With mBEEF, we obtain for RbPuCO$_5$ (P6$_3$/mmc) (remark: another spin order may be lower) a total spin moment of 3.00 μB/formula unit.

With HSEsol, we obtain for K$_4$BeP$_2$ (R-3m) a total spin moment of 0.00 μB/formula unit.

Calculations on CoAu$_5$ (P4/mmm) with r2SCAN meta-GGA (remark: other calculations of this phase find no net moment) yield a total spin moment of 2.17 μB/formula unit.

Calculations on GdScBi (I4/mmm) with DFT (PBE) yield a total spin moment of 8.38 μB/formula unit.

Calculations on B19 TiPt (Pmma) with optB88-vdW yield a total spin moment of 0.00 μB/formula unit.

Calculations on Co19NiAl15 (I4) with r2SCAN meta-GGA (remark: the magnetic order is undecided) yield a total spin moment of 14.33 μB/formula unit.

Calculations on CsTiTa$_2$S$_6$ (P6$_3$/mcm) with r2SCAN meta-GGA yield a total spin moment of 0.00 μB/formula unit.

With r2SCAN+U, we obtain for cubic double perovskite Sr2MnWO6 (Fm-3m, #225) a total spin moment of 0.00 μB/formula unit.